Computed values

## PbV$_2$ in I4/mmm
LDA+SOC results
density of states within about 0.2 eV of the Fermi level: 0.715 states/eV per atom
mean Fermi velocity: 2.789 10⁵ m/s

## Ga$_4$CoMn$_3$ in P4/mmm
DFT (PBEsol) results
density of states within about 0.2 eV of the Fermi level: 0.437 states/eV per atom
spin polarisation near the Fermi level: -21.10 %
largest spin moment on one atom: 2.379 μB